Simulation summary

Within r2SCAN, SnPbO₃ [R3c, #161] is found to have a G of 69 GPa and an elastic modulus (E) of 177 GPa.